monoclinic Rb2U2SnSe6 in C2/m / r2SCAN+rVV10 / volume of the unit cell 740.5 Å³ / number of formula units Z 2
triclinic C7H7ClO4 in P-1 / r2SCAN+D3(BJ) / volume of the unit cell (38 atoms) 379.4 Å³
orthorhombic Ag3FeF7 in Cmmm / r2SCAN+U / volume of the unit cell 310.9 Å³ / number of formula units Z 2
orthorhombic Cu3AsS4 in Fmm2 / DFT-LDA / volume of the unit cell 565.4 Å³ / number of atoms in the cell 32